{"compound": "amorphous Si19B17C64 (mass density 2.982 g cm⁻³)", "method": "r2SCAN+rVV10", "remark": "a learned potential made the glass", "P [GPa]": 9.9}